First-principles data

Compound & Space group & Case & Theory & Remark & Result & experiment \\
\hline
Cr$_2$SbTe$_6$ & P-31m & - & r2SCAN+rVV10 & metallic, and in good metals electrons carry most of the heat & bulk over shear modulus 2.17; longitudinal sound speed 3.44 km/s; transverse sound speed 1.84 km/s; mean sound speed 2.05 km/s; Debye temperature 202 K; minimum lattice thermal conductivity 0.43 W/(m K) & - \\
ThOS & P4/nmm & - & r2SCAN meta-GGA & - & energy above hull 0.0 meV/atom; cohesive energy 7.27 eV/atom; density 8.68 g/cm³; formation energy with spin-orbit coupling -3.357 eV/atom & density 8.78 g/cm³ (PbFCl type, X-ray density) \\
Mg6SeSTe4 & C2/m & - & DFT (PBEsol) & - & lowest optical phonon at the zone centre (negative if imaginary) 48.12 cm⁻¹ & - \\
amorphous Sb24S28Te26Se22 & - & - & r2SCAN+rVV10 & a learned potential made the glass; this method failed its lab check; its conductivities tend to be low & Allen-Feldman thermal conductivity at 300 K 0.156 W/(m K); thermal diffusivity at 300 K 0.121 mm²/s & - \\
ZnNi$_2$HfSb$_2$ & I-42d & - & HSE06 hybrid DFT & - & computed band gap 0.00 eV & - \\
NaHSeO$_4$ & P2$_1$/c & - & r2SCAN meta-GGA & - & mean phonon frequency (Na) 175 cm-1; mean phonon frequency (H) 1632 cm-1; mean phonon frequency (Se) 324 cm-1; mean phonon frequency (O) 442 cm-1 & - \\
MnCrTa$_4$ & P4/mmm & - & r2SCAN meta-GGA & - & magnetic moment 0.04 μB/atom & - \\
KLiAuAs & R3m & - & MACE-MPA-0 (machine-learned potential) & - & shear modulus (Hill average) 12.61 GPa; Young's modulus (Hill average) 33.19 GPa; elastic constant C11 89.28 GPa; elastic constant C12 33.89 GPa; elastic constant C13 4.73 GPa; elastic constant C33 39.36 GPa & - \\
Ga$_3$TlO$_6$ & Cm & - & HSE06 hybrid DFT & - & formation energy -1.56 eV/atom & - \\
AlB2-type VB2 & P6/mmm & - & r2SCAN meta-GGA & - & highest phonon energy 120 meV & - \\
Nb$_5$B$_6$(010) surface & Cmmm & - & the study of adsorption in HSE06 (starting from r2SCAN's structures) & on one of two sides that nearly tie & adsorption energy of H by HSE06 -1.28 eV & - \\
Pt$_3$La$_2$Si$_5$ & Ibam & - & r2SCAN meta-GGA & - & unscreened plasma energy of free electrons 3.00 eV; least unscreened plasma energy over polarisations 2.01 eV; lowest plasmon 16.03 eV; sunlight absorbed by an opaque piece 47 %; daylight through a 10 nm film 26 %; width of hyperbolic range 0.00 eV & - \\
LaNi4Si & Cmmm & - & r2SCAN meta-GGA & - & resistivity times mean free path along worst axis 17.5 ×10⁻¹⁶ Ω m² & - \\
Al$_5$C$_3$N & P6$_3$mc & antisite N on the Al sublattice (N$_\text{Al}$), on the 2b lattice site, (x, y, z) = (1/3, 2/3, 0.89) & r2SCAN with HSE06 band edges & further charges may be stable & zero phonon line (hole capture at charge -1) 1.45 eV; relaxation energy (hole capture at charge -1) 0.79 eV; mean phonon energy (hole capture at charge -1) 71 meV; classical barrier to nonradiative capture (hole capture at charge -1) 0.14 eV; emission peak if radiative (hole capture at charge -1) 0.66 eV; emission width at 300 K (hole capture at charge -1) 0.60 eV & - \\
Au$_4$LaBa$_3$ & P4/mmm & neutral antisite Au on the La sublattice (Au$_\text{La}$), 32-site supercell, all Δμ = 0 relative to the elemental phases & vdW-DF & doubtful: it includes the strain energy of another functional's geometry & formation energy 1.16 eV & - \\
SnMn$_6$Nb$_2$Ti$_3$ & P-3m1 & - & r2SCAN meta-GGA & the magnetic order is undecided & largest atomic moment 2.90 μB; magnetisation 0.00 T; size of the spin polarisation at Fermi level 0.00 % & - \\